First-principles data

When Pb2S6ScU (P21/c, No. 14) is calculated with r²SCAN, the U 5f-band center vs. VBM (occupied states) is -0.85 eV, the 3p orbital population per S atom (occupied states) is 4.6 and the S 3p-band center vs. VBM (occupied states) is -1.97 eV.
We ran r2SCAN+rVV10 on SSeTl (C2, No. 5) and found that its S 3p-band center vs. VBM (occupied states) is -4.23 eV.
We ran r2SCAN+rVV10 on CsCuNd2Se4 (Cmcm, No. 63) and found that its Se 4p-band center vs. VBM (occupied states) is -2.56 eV.
When Br6MgPuRb (P-31c, No. 163) is calculated with r2SCAN+U, the Br 4p-band center vs. VBM (occupied states) is -2.04 eV.
When Rb2NaBiBr6 (P21/c) is calculated with r2SCAN+rVV10, the Br 4p-band center vs. VBM (occupied states) is -1.13 eV.
We ran r2SCAN+rVV10 on Br6PbPd (C2/c, No. 15) and found that its Br 4p-band center vs. VBM (occupied states) is -1.65 eV.
When InTe (C2/m) is calculated with r2SCAN+rVV10, the Te 5p-band center vs. VBM (occupied states) is -2.45 eV.
When Na3Ba2PaS6 (C2/m) is calculated with r2SCAN+rVV10, the S 3p-band center vs. VBM (occupied states) is -1.18 eV.